rhombohedral InAuO2 [R-3m, no. 166]
functional: vdW-DF-cx
volumetric mass density: 9.70 g/cm^3
energy relative to competing phases: 48 meV per atom

tetragonal Zn2HfO9P2 [I4cm, no. 108]
functional: r2SCAN
volumetric mass density: 4.67 g/cm^3
energy relative to competing phases: 101 meV per atom
cohesive energy of the solid: 5.43 eV per atom

zincblende MgSe [F-43m, no. 216]
functional: PBEsol
volumetric mass density: 3.279 g/cm^3
average nearest-neighbor distance: 2.571 Å
a: 5.936 Å
minimum Mg–neighbor distance d_min: 2.571 Å
experiment: MgSe (rock salt, Fm-3m): density = 4.2 g/cm³

tetragonal AlInMgTe4 [I-4, no. 82]
functional: r²SCAN+rVV10
volumetric mass density: 4.72 g/cm^3
energy relative to competing phases: 1 meV per atom
cohesive energy of the solid: 3.25 eV per atom

monoclinic MnSbF8 [C2, no. 5]
functional: r²SCAN+U
volumetric mass density: 4.13 g/cm^3
energy relative to competing phases: 41 meV per atom

TaSi2 [Cmcm]
functional: r2SCAN
volumetric mass density: 8.80 g/cm^3
cohesive energy of the solid: 6.02 eV per atom
density of states at the Fermi level: 0.367 per eV per atom
experiment: TaSi2 (hexagonal, P6222): density = 9.14 g/cm³ (theoretical density)

orthorhombic Be2La2O4Te [C222, no. 21]
functional: PBE
volumetric mass density: 5.79 g/cm^3
energy relative to competing phases: 253 meV per atom
cohesive energy of the solid: 6.06 eV per atom

cubic GaNbCo2 [Fm-3m, no. 225]
functional: PBE
volumetric mass density: 8.80 g/cm^3
energy relative to competing phases: -69 meV per atom
cohesive energy of the solid: 5.24 eV per atom
density of states at the Fermi level: 0.24 per eV per atom

Wadsley–Roth Nb9O25P [I-4, no. 82]
functional: r2SCAN
volumetric mass density: 4.48 g/cm^3
energy relative to competing phases: -8 meV per atom
cohesive energy of the solid: 6.64 eV per atom

Ra2BaUO6 [P21/c]
functional: PBEsol
volumetric mass density: 8.19 g/cm^3

orthorhombic MnNaF3 [Fdd2, no. 43]
functional: r²SCAN+U
volumetric mass density: 3.12 g/cm^3
energy relative to competing phases: 56 meV per atom
experiment: MnNaF3 (Pnma): density = 3.492 g/cm³ (X-ray density)

MnWBr4 [P1]
functional: r²SCAN+U+rVV10
volumetric mass density: 5.14 g/cm^3

tetragonal NiYAs [P4/nmm, no. 129]
functional: PBE
volumetric mass density: 6.83 g/cm^3
cohesive energy of the solid: 4.94 eV per atom
density of states at the Fermi level: 0.38 per eV per atom

hexagonal AuRb [P63/mmc, no. 194]
functional: r2SCAN
volumetric mass density: 6.26 g/cm^3
density of states at the Fermi level: 0.269 per eV per atom
experiment: AuRb (CsCl type, Pm-3m): density = 6.78 g/cm³

tetragonal PdK2Br4 [P4/mmm, no. 123]
functional: optB86b-vdW
volumetric mass density: 3.65 g/cm^3
energy relative to competing phases: -15 meV per atom
experiment: density = 3.559 g/cm³

orthorhombic ZnCu4Rh [Cmmm, no. 65]
functional: r2SCAN
volumetric mass density: 9.61 g/cm^3
energy relative to competing phases: 33 meV per atom
cohesive energy of the solid: 3.86 eV per atom
density of states at the Fermi level: 0.35 per eV per atom

Li2Tm3PS4 [R-3m]
functional: r2SCAN
volumetric mass density: 5.61 g/cm^3
energy relative to competing phases: 6 meV per atom

orthorhombic InTlK2I4 [Fmmm, no. 69]
functional: r2SCAN
volumetric mass density: 3.83 g/cm^3
energy relative to competing phases: 33 meV per atom
cohesive energy of the solid: 2.55 eV per atom

tetragonal Ag2LaBS4 [I-42m, no. 121]
functional: r2SCAN
volumetric mass density: 5.27 g/cm^3
energy relative to competing phases: 29 meV per atom
cohesive energy of the solid: 4.45 eV per atom

AgLuTe2 [R-3m]
functional: r²SCAN+rVV10
volumetric mass density: 8.02 g/cm^3
energy relative to competing phases: 61 meV per atom
cohesive energy of the solid: 4.13 eV per atom
experiment: AgLuTe2 (trigonal, CuScS2 type, P3m1): density = 8.06 g/cm³ (X-ray)

Li2O [Fm-3m], +1% biaxial strain in the (001) plane
functional: PBEsol
volumetric mass density: 2.026 g/cm^3
average nearest-neighbor distance: 1.996 Å
shortest Li–X distance (X in the first shell): 1.996 Å
maximum distance from Li to its first-shell neighbors: 1.996 Å
εzz (z normal to the (001) plane): -0.193 %
experiment: unstrained Li2O (cubic, Fm-3m): density = 2.02 g/cm³ (298 K)

monoclinic RuCrLaNaO6 [P21, no. 4]
functional: r²SCAN+U
volumetric mass density: 5.96 g/cm^3
energy relative to competing phases: 2 meV per atom

Cr7O12 [P1]
functional: r²SCAN+U
volumetric mass density: 4.88 g/cm^3
energy relative to competing phases: 77 meV per atom
density of states at the Fermi level: 0.30 per eV per atom

Rh2CdGe [I4/mmm]
functional: r2SCAN
volumetric mass density: 10.79 g/cm^3
cohesive energy of the solid: 4.22 eV per atom
density of states at the Fermi level: 0.51 per eV per atom